{"compound": "ordered Na0.8Li0.2I", "space_group": "Immm", "method": "GGA-PBEsol", "volume of the conventional unit cell [Å³]": 628.4, "number of atoms in the cell": 20}
{"compound": "calcium metatantalate", "space_group": "C2/m", "method": "PET-OMAD-S (machine-learned potential)", "unit cell volume [Å³]": 246.0, "number of formula units Z": 2, "volume per atom [Å³]": 13.67}
{"compound": "K3Cd2Cl7", "space_group": "I4/mmm", "method": "PET-OMat-S (machine-learned potential)", "unit-cell volume (24 atoms) [Å³]": 725.3}
{"compound": "Nb6AlSn", "space_group": "Pm-3", "method": "mBEEF", "unit cell volume [Å³]": 140.8, "number of atoms in the cell": 8}
{"compound": "barium chloroiodide", "space_group": "P4/nmm", "method": "r²SCAN", "cell volume V (6 atoms) [Å³]": 216.4}
{"compound": "LiTeF5", "space_group": "I4", "method": "r²SCAN", "volume of the unit cell [Å³]": 219.2, "number of atoms in the cell": 14}
{"compound": "zinc telluride", "space_group": "P6_3/mmc", "method": "r²SCAN", "cell volume [Å³]": 94.85, "number of formula units Z": 2}
{"compound": "K2AgAuCl5F", "space_group": "Fmm2", "method": "r²SCAN", "volume of the unit cell (40 atoms) [Å³]": 1038}
{"compound": "Sr2GeAs2", "space_group": "P2_1/c", "method": "GGA-PBEsol", "unit-cell volume (Z = 4) [Å³]": 539.1}
{"compound": "(SOF3)(AsF6)", "space_group": "Pnma", "method": "r²SCAN+rVV10", "unit-cell volume (48 atoms) [Å³]": 632.6}
{"compound": "RuRhAl", "space_group": "Cmcm", "method": "GGA-PBEsol", "unit cell volume (12 atoms) [Å³]": 164.4}
{"compound": "HfCrSi2C4", "space_group": "P3m1", "method": "HISS", "volume of the conventional unit cell [Å³]": 94.43, "number of atoms in the cell": 8, "volume per atom [Å³]": 11.80}